Pb4SnS5 in I4/m, (100) surface, 13.9 Å film by LDA → valence band maximum below the vacuum level 4.50 eV
C11H15N3O4S in P-1 by r2SCAN+rVV10 → atomic volume 9.3 Å³ per atom
ZnGeAsP in Cc by r2SCAN → largest linear electro-optic coefficient 3.77 pm/V, largest product of the cubed refractive index and the Pockels coefficient 155 pm/V, largest electro-optic n³r normalised to the permittivity along the field 11.5 pm/V
orthorhombic antimony trisulfide (100) on a rhombohedral NaHoS2(10-14) substrate by r2SCAN+rVV10 → work of separation W_sep 0.29 J/m², shortest distance across the interface 2.89 Å, interfacial dipole -0.09 eV
SnInIBr2 in C2/m, monoclinic by r2SCAN+SOC → atomic volume 39.2 Å³ per atom
Al7YN8 in Cm, monoclinic, V_N, 2a site at (0.7, 0, 0.01) by r2SCAN with HSE06 band edges (remark: further charges may be stable) → number of unpaired electrons in the +3 charge state 0.00, number of unpaired electrons in the +2 charge state 1, number of unpaired electrons in the +1 charge state 0.00, number of unpaired electrons in the 0 charge state 1, number of unpaired electrons in the -1 charge state 0.00
CuBS2 in Pmc21, orthorhombic by r2SCAN → density 4.07 g/cc, cohesion energy 4.40 eV/atom
rhombohedral alumina(0001) on an orthorhombic SrSi6N8(010) substrate by r2SCAN+rVV10 with HSE06 band edges → band offset VBM(Al2O3) − VBM(SrSi6N8) -1.29 eV, band offset CBM(Al2O3) − CBM(SrSi6N8) 2.47 eV
PbSnCd2Ge2P2As2 in P1, triclinic by PBEsol → atomic volume 23.9 Å³ per atom
Zr5Hf2B4N4 in R-3m, rhombohedral, (01-15) face by r2SCAN → workfunction 3.34 eV
AuBiS2 in R-3m by PET-OMAD-S (machine-learned potential) → atomic volume 28.0 Å³ per atom
Sn2CuLa8 in P-1, triclinic, In_Sn, on 1 of 6 sublattice sites by HSE06 → D(E) averaged from about 0.4 eV below to about 0.4 eV above EF 0.818 states/eV per atom